DFT results

Within r2SCAN with the coupling to phonons, SrCaAl4 [F-43m] is found to have an electronic specific heat coefficient γ calculated with r2SCAN of 8.52 mJ/(mol K²).
Within r²SCAN, cesium tetrafluoroberyllate [Pnma] is found to have an elastic tensor component C44 of 13.6 GPa, an elastic tensor component C55 of 15.1 GPa and an elastic tensor component C66 of 14.3 GPa.